First-principles data

Y2Bi2O7 (space group Cm) was studied in DFT-r2SCAN, where its B equals 60.1 GPa.